DFT results

- Sc2CrRu5B2 (P4/mbm): r2SCAN meta-GGA elastic stiffness constant C11 382 GPa, elastic stiffness constant C12 200 GPa, elastic stiffness constant C13 153 GPa, elastic stiffness constant C33 437 GPa, elastic stiffness constant C44 112 GPa, elastic stiffness constant C66 121 GPa
- LaIr4Sn6 (I-42m): r2SCAN meta-GGA elastic stiffness constant C11 233 GPa, elastic stiffness constant C12 76.0 GPa, elastic stiffness constant C13 81.1 GPa, elastic stiffness constant C33 255 GPa, elastic stiffness constant C44 60.6 GPa, elastic stiffness constant C66 34.8 GPa
- YSc₄S₅ (Immm, orthorhombic): r2SCAN meta-GGA elastic stiffness constant C44 35.0 GPa, elastic stiffness constant C55 109 GPa, elastic stiffness constant C66 35.8 GPa
- RuAs₃ (P1̄, triclinic): r2SCAN meta-GGA elastic stiffness constant C45 5.1 GPa, elastic stiffness constant C46 -2.6 GPa, elastic stiffness constant C56 -1.3 GPa
- NaMg3(HPO4)2(PO4) (C2/c): r2SCAN meta-GGA elastic stiffness constant C44 49.1 GPa, elastic stiffness constant C55 64.5 GPa, elastic stiffness constant C66 52.0 GPa, elastic stiffness constant C15 5.9 GPa, elastic stiffness constant C25 2.8 GPa, elastic stiffness constant C35 -8.8 GPa
- Bi₄MnFe₃O₁₂ (P1, triclinic): r2SCAN+U elastic stiffness constant C11 177 GPa, elastic stiffness constant C12 77.9 GPa, elastic stiffness constant C13 64.5 GPa, elastic stiffness constant C22 179 GPa, elastic stiffness constant C23 76.6 GPa, elastic stiffness constant C33 226 GPa
- CaMoO₃(SeO₃) (P1̄, triclinic): r2SCAN meta-GGA elastic stiffness constant C45 2.1 GPa, elastic stiffness constant C46 4.6 GPa, elastic stiffness constant C56 3.3 GPa
- CaMgGa₆ (Pmm2, orthorhombic): r2SCAN meta-GGA elastic stiffness constant C44 4.5 GPa, elastic stiffness constant C55 20.3 GPa, elastic stiffness constant C66 12.5 GPa
- BaCaSiS₄ (P2₁/m, monoclinic): r2SCAN+rVV10 (remark: elastically unstable) elastic stiffness constant C44 21.4 GPa, elastic stiffness constant C55 30.5 GPa, elastic stiffness constant C66 -0.1 GPa, elastic stiffness constant C15 -18.6 GPa, elastic stiffness constant C25 0.8 GPa, elastic stiffness constant C35 8.3 GPa
- LaWN3 (R3c): r2SCAN meta-GGA elastic stiffness constant C11 347 GPa, elastic stiffness constant C12 165 GPa, elastic stiffness constant C13 92.3 GPa, elastic stiffness constant C33 277 GPa, elastic stiffness constant C44 47.1 GPa, elastic stiffness constant C14 45.6 GPa
- C₆H₁₅Cl₃N₃Sc (P2₁/m, monoclinic): r2SCAN+rVV10 elastic stiffness constant C11 18.5 GPa, elastic stiffness constant C12 1.9 GPa, elastic stiffness constant C13 7.3 GPa, elastic stiffness constant C22 25.2 GPa, elastic stiffness constant C23 7.6 GPa, elastic stiffness constant C33 16.6 GPa
- gold(II) fluoride (Immm, orthorhombic): r2SCAN+rVV10 elastic stiffness constant C11 237 GPa, elastic stiffness constant C12 29.6 GPa, elastic stiffness constant C13 22.9 GPa, elastic stiffness constant C22 39.0 GPa, elastic stiffness constant C23 27.5 GPa, elastic stiffness constant C33 33.9 GPa
- SrCa₂Ag₂Sn₂ (R3̄m, rhombohedral): r2SCAN meta-GGA elastic stiffness constant C11 98.6 GPa, elastic stiffness constant C12 30.8 GPa, elastic stiffness constant C13 16.2 GPa, elastic stiffness constant C33 56.2 GPa, elastic stiffness constant C44 20.5 GPa, elastic stiffness constant C14 -0.7 GPa
- Co2InSnO6 (R3): r2SCAN+U elastic stiffness constant C15 -0.3 GPa
- Sr₇Y₆SF₃₀ (R3̄, rhombohedral): r2SCAN meta-GGA elastic stiffness constant C11 166 GPa, elastic stiffness constant C12 66.3 GPa, elastic stiffness constant C13 55.3 GPa, elastic stiffness constant C33 161 GPa, elastic stiffness constant C44 41.8 GPa, elastic stiffness constant C14 -5.0 GPa
- Y2ScN3 (Immm): r2SCAN meta-GGA elastic stiffness constant C11 365 GPa, elastic stiffness constant C12 92.3 GPa, elastic stiffness constant C13 82.0 GPa, elastic stiffness constant C22 349 GPa, elastic stiffness constant C23 94.4 GPa, elastic stiffness constant C33 366 GPa